Simulation summary

crystal; symmetry; theory; total magnetic moment [μB per formula unit]
Pt3CuB; R3c; r²SCAN; 0.00
CaMnN₄Ti₂; No. 63; r²SCAN; 0.00
ScTi7Ta8C16; P-1; r²SCAN; 0.00
Th3CTe; Cmcm; r²SCAN; 0.00